{"compound": "SmAuBi2", "space_group": "P4/nmm", "method": "GGA-PBEsol", "cell volume per atom [A^3/atom]": 25.7}